Calculated properties

We ran r2SCAN on Pd4Cu3Sb (space group Pmma) and found that its DOS at EF with SOC is 0.33 per eV per atom.
We ran r2SCAN on Rh₄BiSb₁₂ (space group Im3̄) and found that its DOS at EF with SOC is 0.24 per eV per atom.
We ran r2SCAN on Ni₅Ga₃Sn₂ (space group Cmcm) and found that its DOS at EF with SOC is 0.39 per eV per atom.
When Ti₆Ir₅Pd (space group C2/m) is calculated with r2SCAN, the DOS at EF with SOC is 0.59 per eV per atom.
When Y3Au4In2 (space group Amm2) is calculated with r2SCAN, the DOS at EF with SOC is 0.58 per eV per atom.
When FrAmTe₄ (space group P4/nbm) is calculated with r²SCAN+rVV10, the DOS at EF with SOC is 0.88 per eV per atom.
We ran r2SCAN on CaMg2Zn2Sn2 (space group R-3m) and found that its DOS at EF with SOC is 0.18 per eV per atom.
We ran r2SCAN on Y₄MgIr (space group F4̄3m) and found that its DOS at EF with SOC is 0.96 per eV per atom and its E_coh (SOC) is 4.51 eV/atom.